Mo2WS6 (Cm, no. 8)
functional: r²SCAN+D4
net magnetization: 0.00 μ_B/atom

ordered K0.25Li0.75Br (Pm-3m, no. 221)
functional: PBE+D3
compression modulus: 24 GPa